Calculated properties

| formula | space group | system | theory | bulk modulus [GPa] |
|---|---|---|---|---|
| CaGaSiH | #156 | under biaxial strain of +3% in the (0001) plane | GGA-PBEsol | 47 |